Simulation summary

vacancy-ordered double perovskite Rb2SnBr6 [Fm-3m] was studied in HSEsol, where its formation enthalpy equals -1.33 eV per atom.
Within HSE06, LiCuHgSiS<sub>4</sub> [I-4] is found to have a formation enthalpy of -0.74 eV per atom.
RbAgLaCl<sub>5</sub> [C2/c] was studied in r2SCAN+rVV10, where its formation enthalpy equals -2.10 eV per atom.
MnRhCuZn [I-4m2] was studied in r2SCAN, where its formation enthalpy equals -0.33 eV per atom.
V<sub>2</sub>Se<sub>5</sub> [C2/c] was studied in LDA (remark: doubtful: it includes the strain energy of another functional's geometry), where its formation enthalpy equals -0.46 eV per atom.
Nb2Se9 [P-1] was studied in r2SCAN+rVV10, where its formation enthalpy equals -0.59 eV per atom.
HfCuBi [Pmma] was studied in r2SCAN+rVV10, where its formation enthalpy equals -0.17 eV per atom.
Within r2SCAN, Nd<sub>3</sub>RuO<sub>7</sub> [Amm2] is found to have a formation enthalpy of -2.92 eV per atom.
Within r2SCAN, ZrRhAu<sub>2</sub> [I-4m2] is found to have a formation enthalpy of -0.62 eV per atom.
BeCu<sub>2</sub>GeTeSe<sub>3</sub> [P1] was studied in HSE06, where its formation enthalpy equals -0.44 eV per atom.
Within r2SCAN+rVV10, CH<sub>4</sub>EuNaO<sub>7</sub>P<sub>2</sub> [P2<sub>1</sub>/c] is found to have a formation enthalpy of -1.93 eV per atom.
Ni4GaAl3 [P4/mmm] was studied in r2SCAN, where its formation enthalpy equals -0.60 eV per atom.
Within MS0, Sc<sub>8</sub>AsP<sub>3</sub>Se<sub>4</sub> [R-3m] (remark: doubtful: it includes the strain energy of another functional's geometry) is found to have a formation enthalpy of -1.70 eV per atom.
Within r2SCAN+rVV10, Na<sub>2</sub>TlInCl<sub>6</sub> [R3] is found to have a formation enthalpy of -1.67 eV per atom.
SrTe<sub>2</sub>F<sub>10</sub> [C2/c] was studied in r2SCAN+rVV10, where its formation enthalpy equals -2.77 eV per atom.
Within MACE-MPA-0 (machine-learned potential), Mn<sub>2</sub>Ir<sub>5</sub>Rh<sub>5</sub> [Pmma] (2/2 SL) is found to have a formation enthalpy of -0.11 eV per atom.
Ba3CdTa2O9 [P-3m1] was studied in r2SCAN, where its formation enthalpy equals -3.06 eV per atom.
Within vdW-DF, Sc<sub>4</sub>PtIr<sub>3</sub> [I4/mmm] (remark: doubtful: it includes the strain energy of another functional's geometry) is found to have a formation enthalpy of -1.16 eV per atom.
Within PBEsol, Ti<sub>2</sub>Si<sub>3</sub> [P6<sub>3</sub>/mmc] is found to have a formation enthalpy of -0.44 eV per atom.
Within HSE06, lithium ditungstate [P-1] is found to have a formation enthalpy of -2.22 eV per atom.
ScNbN<sub>2</sub> [P2<sub>1</sub>/m] (non-spin-polarized) was studied in r2SCAN, where its formation enthalpy equals -1.74 eV per atom.
Within PBEsol, Y<sub>2</sub>Ga<sub>2</sub>AlN<sub>5</sub> [R3m] is found to have a formation enthalpy of -0.92 eV per atom.
Tl2Ga2S3Se [R3m] was studied in vdW-DF3-opt2 (remark: doubtful: it includes the strain energy of another functional's geometry), where its formation enthalpy equals -0.38 eV per atom.
PdAg<sub>2</sub>F<sub>5</sub> [C2/m] was studied in r2SCAN (remark: doubtful: it includes the strain energy of another functional's geometry), where its formation enthalpy equals -1.32 eV per atom.